Calculated properties

[r²SCAN + spin-orbit coupling] orthorhombic tungsten(VI) oxide (WO₃) [Pbcm]: S (undoped, τ ∝ 1/DOS, 900 K) = -1020 uV/K
[r²SCAN + spin-orbit coupling] orthorhombic copper monosulfide (remark: The undoped crystal's own electrons and holes change the coefficient by 10 μV/K or more up to 10²¹ per cm³ at 300 K, up to 10²¹ at 600 K and up to 10²¹ at 900 K, and the second set's often at heavier doping and lower temperature too. Those values hang on the overlap, and on giving electrons and holes the same relaxation time. r2SCAN can close a real gap. HSE06 gives these bands no gap): S (undoped, τ ∝ 1/DOS, 300 K) = 2 uV/K, S (undoped, τ ∝ 1/DOS, 900 K) = 5 uV/K
[HSE06 + spin-orbit coupling] monoclinic ordered Zr₀.₅Ti₀.₅Se₂ [P2/m]: S (undoped, τ ∝ 1/DOS, 300 K) = 360 uV/K, S (undoped, τ ∝ 1/DOS, 600 K) = 208 uV/K, S (undoped, τ ∝ 1/DOS, 900 K) = 159 uV/K
[r²SCAN + spin-orbit coupling] tetragonal Ba₂Sr₂Bi₂S [I4/mmm] (remark: The undoped crystal's own electrons and holes change the coefficient by 10 μV/K or more up to 10¹⁸ per cm³ at 600 K and up to 10¹⁹ at 900 K, and the second set's often at heavier doping and lower temperature too. Those values hang on the gap, and on giving electrons and holes the same relaxation time. r2SCAN usually makes a gap too narrow): S (undoped, τ ∝ 1/DOS, 300 K) = -523 uV/K, S (undoped, τ ∝ 1/DOS, 600 K) = -296 uV/K, S (undoped, τ ∝ 1/DOS, 900 K) = -203 uV/K
[r²SCAN + spin-orbit coupling] thallium indium disulfide-III (remark: The undoped crystal's own electrons and holes change the coefficient by 10 μV/K or more up to 10¹⁸ per cm³ at 600 K and up to 10¹⁹ at 900 K, and the second set's often at heavier doping and lower temperature too. Those values hang on the gap, and on giving electrons and holes the same relaxation time. r2SCAN usually makes a gap too narrow. HSE06 gives these bands a gap of 0.82 eV): S (undoped, τ ∝ 1/DOS, 300 K) = -480 uV/K, S (undoped, τ ∝ 1/DOS, 600 K) = -256 uV/K, S (undoped, τ ∝ 1/DOS, 900 K) = -186 uV/K
[r²SCAN + spin-orbit coupling] D023 hafnium trialuminide (remark: The undoped crystal's own electrons and holes change the coefficient by 10 μV/K or more up to 10²¹ per cm³ at 300 K, up to 10²¹ at 600 K and up to 10²¹ at 900 K, and the second set's often at heavier doping and lower temperature too. Those values, of which some even have their sign reversed, hang on the overlap, and on giving electrons and holes the same relaxation time): S (undoped, τ ∝ 1/DOS, 300 K) = 9 uV/K, S (undoped, τ ∝ 1/DOS, 600 K) = 12 uV/K, S (undoped, τ ∝ 1/DOS, 900 K) = 14 uV/K
[HSE06 + spin-orbit coupling] monoclinic BaSrBi₂O₆ [P2₁]: S (undoped, τ ∝ 1/DOS, 600 K) = -807 uV/K, S (undoped, τ ∝ 1/DOS, 900 K) = -531 uV/K
[r²SCAN + spin-orbit coupling] PtS2 [R-3m] (remark: The undoped crystal's own electrons and holes change the coefficient by 10 μV/K or more up to 10¹⁹ per cm³ at 900 K, and the second set's often at heavier doping and lower temperature too. Those values, of which some even have their sign reversed, hang on the gap, and on giving electrons and holes the same relaxation time. r2SCAN usually makes a gap too narrow. HSE06 gives these bands a gap of 1.55 eV): S (undoped, τ ∝ 1/DOS, 600 K) = -543 uV/K, S (undoped, τ ∝ 1/DOS, 900 K) = -281 uV/K
[HSE06 + spin-orbit coupling] monoclinic ordered RuSb₀.₅As₁.₅ [Pm]: S (undoped, τ ∝ 1/DOS, 300 K) = 742 uV/K, S (undoped, τ ∝ 1/DOS, 600 K) = 307 uV/K, S (undoped, τ ∝ 1/DOS, 900 K) = 139 uV/K
[r²SCAN + spin-orbit coupling] CaCuScSe3 [P21/m] (remark: The undoped crystal's own electrons and holes change the coefficient by 10 μV/K or more up to 10¹⁸ per cm³ at 600 K and up to 10¹⁹ at 900 K, and the second set's often at heavier doping and lower temperature too. Those values, of which some even have their sign reversed, hang on the gap, and on giving electrons and holes the same relaxation time. r2SCAN usually makes a gap too narrow. HSE06 gives these bands a gap of 1.21 eV): S (undoped, τ ∝ 1/DOS, 300 K) = -604 uV/K, S (undoped, τ ∝ 1/DOS, 600 K) = -369 uV/K, S (undoped, τ ∝ 1/DOS, 900 K) = -264 uV/K
[r²SCAN + spin-orbit coupling] rhombohedral cadmium(II) oxide (CdO) [R3m] (remark: The undoped crystal's own electrons and holes change the coefficient by 10 μV/K or more up to 10¹⁹ per cm³ at 300 K, up to 10²⁰ at 600 K and up to 10²⁰ at 900 K, and the second set's often at heavier doping and lower temperature too. Those values, of which some even have their sign reversed, hang on the gap, and on giving electrons and holes the same relaxation time. r2SCAN usually makes a gap too narrow. HSE06 gives these bands a gap of 1.05 eV): S (undoped, τ ∝ 1/DOS, 900 K) = -46 uV/K
[r²SCAN + spin-orbit coupling] tetragonal MgHfN₂ [I4₁/amd]: S (undoped, τ ∝ 1/DOS, 600 K) = -835 uV/K, S (undoped, τ ∝ 1/DOS, 900 K) = -609 uV/K
[r²SCAN + spin-orbit coupling] tetragonal silver aluminium selenide (AgAlSe₂) [P4̄m2]: S (undoped, τ ∝ 1/DOS, 900 K) = -701 uV/K
[r²SCAN + spin-orbit coupling] tetragonal In₂Te₂S [I4₁md]: S (undoped, τ ∝ 1/DOS, 900 K) = -9 uV/K
[r²SCAN + spin-orbit coupling] tetragonal ordered SrTe₀.₈Se₀.₂ [I4/mmm]: S (undoped, τ ∝ 1/DOS, 900 K) = -263 uV/K
[HSE06 + spin-orbit coupling] zinc-blende cadmium selenide [F4̄3m]: S (undoped, τ ∝ 1/DOS, 900 K) = -767 uV/K